Simulation summary

strontium gallium oxide SrGa2O4 [P21/c], Ga antisite on the Sr site (Ga_Sr), 4e site, x = 0.46, y = 0.74, z = 0.15, in the growth limit that most favours the defect
functional: r2SCAN with HSE06 band edges
energy of formation for net charge +1 with the electron chemical potential at the VBM: -1.26 eV
energy of formation for net charge 0 with the electron chemical potential at the VBM: 2.29 eV
energy of formation for net charge -1 with the electron chemical potential at the VBM: 5.99 eV

intermetallic Ni5ZnAl2 [Cmmm]
functional: r²SCAN
G-modulus: 94.0 GPa
modulus of elasticity: 242 GPa
Poisson's coefficient ν: 0.29
crystal density: 7.61 g/cm^3
hydrostatic bulk modulus: 188 GPa
elastic anisotropy index Aᵁ: 1.2

NaCl-type PuAs
functional: r2SCAN+rVV10
Pu 6d orbital occupancy per atom: 2.2
Pu 5f orbital occupancy per atom: 5.2
plutonium 5f band centre (filled states only, Fermi level at zero): -1.06 eV
As 4s orbital occupancy per atom: 1.4
arsenic 4s band centre (filled states only, Fermi level at zero): -10.25 eV
As 4p orbital occupancy per atom: 3.5

Sr11CaSi4Se10 [P21/m]
functional: r²SCAN
volume: 29.8 Å³ per atom